Simulation summary

[DFT-r2SCAN] Ag2Sr2SeSF2 (P4mm, tetragonal): fluorine 2p occupation number per atom = 5.8, mean energy of the filled fluorine 2p states measured from the valence band edge = -5.14 eV
[DFT-r2SCAN] intermetallic LaCoRhSn2 (P4/nmm, tetragonal): lanthanum 5d occupation number per atom = 2.1, normalized first moment of the occupied La 5d projected density of states about EF = -2.40 eV, lanthanum 4f occupation number per atom = 0.2, normalized first moment of the occupied La 4f projected density of states about EF = -1.53 eV, cobalt 3d occupation number per atom = 7.9, normalized first moment of the occupied Co 3d projected density of states about EF = -1.67 eV